DFT results

Cs2MgGe4 (F-43m), (331) surface | r2SCAN (remark: may be polar) | surface energy: 0.42 J/m²